First-principles data

At the r2SCAN meta-GGA level, the Sc2BiTe (11-20) surface (space group R-3m, No. 166) (4.2 Å thick) shows a mean distance to the nearest neighbour of 2.835 Å, a distance between the film's outermost nuclei of 3.004 Å and a shortest distance between two atoms of 2.823 Å. According to r2SCAN meta-GGA, Ni3AuCu2Bi2 (space group Amm2) (on the lattice of Ni3AuCu2Sn2) has a mean distance to the nearest neighbour of 2.561 Å and a mean distance from the Bi site to its 12 nearest neighbours of 2.753 Å. At the r2SCAN meta-GGA level, TaPO5 (space group P4/nmm, No. 129) (lattice fixed to that of TaSbO5) shows a mean distance to the nearest neighbour of 1.646 Å and a mean distance from the P site to its 4 nearest neighbours of 1.568 Å. At the r2SCAN meta-GGA level, Zr5In2Ge (space group I4/mmm, No. 139) (lattice fixed to that of Zr5In2Sn) shows a mean distance to the nearest neighbour of 3.101 Å and a mean distance from the Ge site to its 12 nearest neighbours of 3.107 Å. At the r2SCAN meta-GGA level, CrGe2 (space group P6_222, No. 180) (lattice fixed to that of CrSi2) shows a mean distance to the nearest neighbour of 2.451 Å and a mean distance from the Ge site to its 10 nearest neighbours of 2.494 Å. At the r2SCAN meta-GGA level, the ZrAuZn2 (110) surface (space group F-43m, No. 216) (11.4 Å thick) shows a mean distance to the nearest neighbour of 2.707 Å, a distance between the film's outermost nuclei of 10.25 Å and a shortest distance between two atoms of 2.644 Å. At the HSE06 hybrid DFT level, hexagonal perovskite BaNiO3 (uniaxial [0001] strain of -3%, laterally clamped) shows a mean distance to the nearest neighbour of 2.040 Å, a shortest distance from Ni to its first shell of neighbours of 1.842 Å and a longest distance from Ni to its first shell of neighbours of 1.842 Å. At the r2SCAN meta-GGA level, the Ta4SnC2As (11-20) surface (space group P-6m2, No. 187) (4.9 Å thick) shows a mean distance to the nearest neighbour of 2.266 Å, a distance between the film's outermost nuclei of 4.224 Å and a shortest distance between two atoms of 2.059 Å. According to r2SCAN meta-GGA, RbGeBi (space group P6_3mc, No. 186) (+3.6% shear deformation between [1-100] and [0001]) has a mean distance to the nearest neighbour of 3.059 Å, a shortest distance from Rb to its first shell of neighbours of 3.509 Å and a longest distance from Rb to its first shell of neighbours of 4.314 Å. According to r2SCAN meta-GGA, the Ta2Pt4Ni3 (001) surface (space group C2/m, No. 12) (7.5 Å thick) has a mean distance to the nearest neighbour of 2.578 Å, a distance between the film's outermost nuclei of 6.465 Å and a shortest distance between two atoms of 2.544 Å. At the DFT (PBEsol) level, RuIr3Ni4Ge4 (space group P3m1, No. 156) (lattice fixed to that of RuCo3Ni4Ge4) shows a mean distance to the nearest neighbour of 2.379 Å and a mean distance from the Ir site to its first shell of neighbours of 2.594 Å. According to r²SCAN+D3(BJ), a two-dimensional (2D) nanosheet of ZrTe2 (space group P6_3mc, No. 186) (number of layers: 1) has a mean distance to the nearest neighbour of 2.908 Å, a height between the outermost atoms of 3.542 Å and a lattice constant a of 3.995 Å.